| Formula | Symmetry | Case | Functional | Average phonon broadening relative to mode frequency at 300 K from the BTE with a machine-learning force field [%] |
|---|---|---|---|---|
| AgSr4La3Br18 | P-6 | temperature: 300 | Boltzmann equation in PET-MAD, on a structure that the potential relaxed and DFT didn't | 12.0 |
| sodium tetrafluoroberyllate | #148 | temperature: 300 | Boltzmann equation in PET-MAD, on a structure that the potential relaxed and DFT didn't | 9.4 |